Simulation summary

GGA-PBEsol gives AlPO4 (aluminium orthophosphate) (space group P21) (remark: doubtful: it includes the strain energy of another functional's geometry) a total-energy difference E − E_I-4 of 3.05 meV per atom.